rhombohedral AgTi3Se6 (R-3, no. 148) was studied in r²SCAN, where its states at the Fermi level equals 0.45 per eV per atom.
rhombohedral Sc2GeSnO6 (R3, no. 146) was studied in GGA-PBEsol, where its static permittivity equals 39.